First-principles data

Mn(Ni) (next to 12 Ni) in Ni-Sn compound Ni7Sn (space group Fm-3m) (1 out of 28) was studied in DFT-PBEsol (remark: doubtful), where its M_tot per cell equals 10.94 Bohr magnetons.
Within DFT-r2SCAN, Ba8Zr3Sb4O24 (space group I4/mmm) is found to have an energy above hull (E_hull) of 0.0 meV atom⁻¹, a cohesive energy of 5.72 eV per atom, a crystal density of 6.52 g cm⁻³ and a formation energy per atom including spin-orbit coupling of -2.853 eV per atom.
CaPtF6 (calcium platinum fluoride) (space group P-31c) was studied in DFT-r2SCAN, where its root-mean-square displacement of Ca along one axis at 298 K equals 0.118 Å, its root-mean-square displacement of Pt along one axis at 298 K equals 0.101 Å and its root-mean-square displacement of F along one axis at 298 K equals 0.146 Å.
cubic LiZnSb was studied in DFT-r2SCAN, where its bulk/shear modulus ratio equals 1.50, its longitudinal sound velocity vL equals 4.21 km s⁻¹, its sound velocity vT (shear mode) equals 2.50 km s⁻¹, its mean acoustic wave velocity equals 2.77 km s⁻¹, its ΘD equals 298 K and its amorphous limit of the lattice thermal conductivity equals 0.67 W/m·K.
Within DFT-r2SCAN, Fr2AgAlF6 (francium silver aluminum fluoride) (space group Fm-3m) is found to have a B0 of 50 GPa.
the Ba-Y-Sn compound BaYSn3 (space group Cmcm) was studied in DFT-r2SCAN, where its Im ε_inter at ħω = 3 eV equals 15 and its Im ε_inter at ħω = 5 eV equals 7.2.
HfS3 (hafnium sulfide) (space group P21/m) was studied in r²SCAN+rVV10, where its modulus of rigidity equals 28 GPa and its tensile modulus equals 70 GPa.
Ba2Mg4Zn3In (space group P-4m2) was studied in DFT-r2SCAN, where its bulk resistivity times mean free path along the axis where the product is largest equals 44.2 ×10⁻¹⁶ Ω m² and its current spin polarisation P equals -3 %.
Within DFT-r2SCAN, the Zr-Pt-Ga compound ZrPt9Ga2 (space group P4/mmm) is found to have an average volume of zirconium atoms by Bader partitioning of 11.2 Å^3, an average volume of platinum atoms by Bader partitioning of 16.9 Å^3 and an average volume of gallium atoms by Bader partitioning of 10.5 Å^3.
Within LDA (VWN), NiSn (space group P63/mmc) (+0.75% uniaxial strain along [0001]) is found to have an electronic DOS in a window of about ±0.2 eV centered on the Fermi energy of 0.535 states/eV per atom and an average electron speed at the Fermi level of 6.879 10⁵ m/s.
Within r²SCAN+D3(BJ), ZnTe (zinc telluride) (space group P-3m1) (remark: doubtful: two programs disagree under rev-vdW-DF2) is found to have a c of 7.140 Å.
Cu3Ti4O12 (space group Im-3) was studied in DFT-r2SCAN, where its m(Cu) equals 0.22 Bohr magnetons and its m(Ti) equals 0.04 Bohr magnetons.
Within r²SCAN+U with independent particles and HSE06's gap, where absorption reaches 1 per μm, CoTi2O5 (cobalt titanium oxide) (space group Cmcm) (gap: HSE06, wavelength: 589, thickness: 500) (remark: 0.40 eV above the gap) is found to have an absorption onset (α = 1 μm⁻¹) of 3.58 eV.
Within HSE06 + SOC, Sr2MgBiSb (space group Cmc21) is found to have a 600 K conductivity-to-relaxation-time ratio (undoped) of 0.00084 ×10¹⁸ per Ω m s and a 900 K conductivity-to-relaxation-time ratio (undoped) of 0.027 ×10¹⁸ per Ω m s.
Within DFT-r2SCAN, the Sc(Mg)-V(O) complex in rock-salt MgO is found to have a ΔE relative to the closest pair (lowest found, q = +3, d = 3.64 Å) of -0.56 eV and a ΔE relative to the closest pair (lowest found, q = +3, d = 4.7 Å) of -0.64 eV.
Within DFT-r2SCAN, the Ca-Mg-Sn compound CaMgSn (space group P4/nmm) is found to have an enthalpy of formation of -0.63 eV per atom.
Nb3SnO6 (niobium tin oxide) (space group P6322) was studied in DFT-PBEsol, where its calculated band-gap energy equals 0.00 eV.
Within HSE06 + SOC, hexagonal WSi2 (space group P6222) is found to have a 300 K conductivity-to-relaxation-time ratio (undoped) of 0.0012 ×10¹⁸ per Ω m s, a 600 K conductivity-to-relaxation-time ratio (undoped) of 0.18 ×10¹⁸ per Ω m s and a 900 K conductivity-to-relaxation-time ratio (undoped) of 1.3 ×10¹⁸ per Ω m s.
Within DFT-r2SCAN, Y3Pd5 (space group Cmcm) is found to have a crystal density of 8.43 g cm⁻³, a formation energy with respect to competing phases of -12 meV atom⁻¹, a cohesive energy of 5.04 eV per atom and a Fermi-level density of states of 0.35 per eV per atom.
Experiment gives TaCo2 (α, MgZn2 type, P63/mmc) a density of 12.73 g/cm³ (X-ray density, X-ray diffraction). C14 Laves phase TaCo2 was studied in DFT-r2SCAN, where its crystal density equals 12.89 g cm⁻³, its cohesive energy equals 5.90 eV per atom and its Fermi-level density of states equals 1.11 per eV per atom.
Within r²SCAN+rVV10 with HSE06 band edges, Pm-3m CuAu3(100) on Pnma YCuS2(100) (remark: this method failed a lab check: a barrier's change between two metals on one substrate) is found to have an n-type Schottky barrier height of 0.797 eV and a p-type Schottky barrier height of 1.85 eV.
Li2MgW2O8 (lithium magnesium tungsten oxide) (space group P-1) was studied in r²SCAN shifted to the HSE06 gap, where its E_onset (direct absorption, α = 1/μm) equals 5.29 eV, its calculated energy difference ΔE (absorption onset minus band gap) equals 0.13 eV, its E_onset (direct absorption, α = 10/μm) equals 5.34 eV, its α_dir(589 nm) equals 0.00 per μm and its ideal PCE at 0.5 μm absorber thickness (direct transitions only) equals 0.0 %.
Within DFT-r2SCAN, a random solid solution of InxBi1−xN (x = 0.867) (space group P63mc) (remark: The cell didn't keep the structure that is given, since its atoms moved up to 1.4 Å from their sites, so its values are those of a distorted form) is found to have an atomic volume of 16.1 Å3/atom.
ScRhGe (scandium rhodium germanide) (space group P-62m) (fixed ScCuGe cell) was studied in DFT-PBEsol, where its calculated band-gap energy equals 0.00 eV.